DFT results

We ran DFT-PBEsol on L21 Mn2TiSi and found that its mean linear thermal expansion at 300 K in the full quasi-harmonic approximation by PBEsol is 8.0 10⁻⁶/K and its share of the positive part of the expansion at 300 K that modes with a negative Grüneisen parameter cancel, by PBEsol is 0.00 %.